Calculations on monoclinic Fr₂O₅Ti₂ [C2/m, No. 12] (at 600 kelvin) with r2SCAN+U yield a phononic part of the thermal conductivity of 1.5 W/(m·K), an isotopically pure lattice thermal conductivity of 1.5 W/(m·K), a lattice contribution to the thermal conductivity with 100 nm grains of 1.4 W/(m·K), a lattice contribution to the thermal diffusivity of 0.72 mm²/s, a C_V/V of 2.07 MJ/(m³ K) and a heat-capacity-weighted relative anharmonic linewidth (% of phonon frequency) of 6.2. With r2SCAN meta-GGA, we obtain for orthorhombic AgF₆Sr₂ [Cmce, No. 64] (at 300 kelvin) a phononic part of the thermal conductivity of 3.2 W/(m·K), an isotopically pure lattice thermal conductivity of 3.2 W/(m·K), a lattice contribution to the thermal conductivity with 100 nm grains of 2.2 W/(m·K), a lattice contribution to the thermal diffusivity of 1.3 mm²/s, a C_V/V of 2.37 MJ/(m³ K) and a heat-capacity-weighted relative anharmonic linewidth (% of phonon frequency) of 3.7. Calculations on monoclinic AgCoF₅ [C2/c, No. 15] (at 300 kelvin) with r2SCAN+U yield a κ_L,a of 2.3 W/(m·K), a κ_L along b of 2.2 W/(m·K) and a κ_ph ∥ c of 2.2 W/(m·K). Calculations on tetragonal tungsten digermanide [I4/mmm, No. 139] (at 600 kelvin) with r2SCAN meta-GGA (remark: metallic, and in good metals electrons carry most of the heat; by r2SCAN, their part is 27 W/(m K) at 300 K; the lattice part leaves out scattering by electrons, so may be too high) yield a phononic part of the thermal conductivity of 8.0 W/(m·K), an isotopically pure lattice thermal conductivity of 8.5 W/(m·K), a lattice contribution to the thermal conductivity with 100 nm grains of 6.5 W/(m·K), a lattice contribution to the thermal diffusivity of 3.0 mm²/s, a C_V/V of 2.71 MJ/(m³ K) and a heat-capacity-weighted relative anharmonic linewidth (% of phonon frequency) of 1.0. With r2SCAN meta-GGA, we obtain for ThCu2P2 [P-3m1] (at 600 K) a phononic part of the thermal conductivity of 3.3 W/(m·K), an isotopically pure lattice thermal conductivity of 3.4 W/(m·K), a lattice contribution to the thermal conductivity with 100 nm grains of 2.7 W/(m·K), a lattice contribution to the thermal diffusivity of 1.5 mm²/s, a C_V/V of 2.25 MJ/(m³ K) and a heat-capacity-weighted relative anharmonic linewidth (% of phonon frequency) of 2.7. With r2SCAN+rVV10, we obtain for orthorhombic P₂Sr₂Zn [Ibam, No. 72] (at 300 kelvin) a phononic part of the thermal conductivity of 2.9 W/(m·K), an isotopically pure lattice thermal conductivity of 2.9 W/(m·K), a lattice contribution to the thermal conductivity with 100 nm grains of 1.9 W/(m·K), a lattice contribution to the thermal diffusivity of 1.8 mm²/s, a C_V/V of 1.58 MJ/(m³ K) and a heat-capacity-weighted relative anharmonic linewidth (% of phonon frequency) of 2.4. With r2SCAN meta-GGA, we obtain for LiSrN [P42/mmc] (at 300 K) a phononic part of the thermal conductivity of 12 W/(m·K), an isotopically pure lattice thermal conductivity of 12 W/(m·K), a lattice contribution to the thermal conductivity with 100 nm grains of 8.6 W/(m·K), a lattice contribution to the thermal diffusivity of 6.3 mm²/s, a C_V/V of 1.91 MJ/(m³ K) and a heat-capacity-weighted relative anharmonic linewidth (% of phonon frequency) of 1.8. With r2SCAN meta-GGA, we obtain for rhombohedral Ba₃O₉Pt₂ [R-3c, No. 167] (at 300 kelvin) (remark: metallic, and in good metals electrons carry most of the heat; the lattice part leaves out scattering by electrons, so may be too high) a κ_L,a of 2.2 W/(m·K), a κ_L along b of 2.2 W/(m·K) and a κ_ph ∥ c of 2.1 W/(m·K). With r2SCAN meta-GGA, we obtain for chalcopyrite copper aluminum selenide (at 600 kelvin) a κ_L,a of 2.4 W/(m·K), a κ_L along b of 2.4 W/(m·K) and a κ_ph ∥ c of 2.7 W/(m·K). Calculations on rhombohedral Mn₃S₆Ti [R3, No. 146] (at 600 kelvin) with r2SCAN meta-GGA (remark: metallic, and in good metals electrons carry most of the heat; the lattice part leaves out scattering by electrons, so may be too high) yield a κ_L,a of 1.6 W/(m·K), a κ_L along b of 1.6 W/(m·K) and a κ_ph ∥ c of 2.0 W/(m·K). With r2SCAN meta-GGA, we obtain for orthorhombic Al₄Mg₂O₁₈Si₅ [Cccm, No. 66] (at 300 kelvin) a κ_L,a of 5.3 W/(m·K), a κ_L along b of 6.6 W/(m·K) and a κ_ph ∥ c of 8.8 W/(m·K). Measurements on it find a thermal conductivity of 3.22 W/(m K) (cordierite) and a thermal conductivity of 2.5 W/(m K) (cordierite, 298 K). With r2SCAN meta-GGA, we obtain for α-Na₂O₃Pt [C2/c, No. 15] (at 300 kelvin) a κ_L,a of 13 W/(m·K), a κ_L along b of 13 W/(m·K) and a κ_ph ∥ c of 4.5 W/(m·K).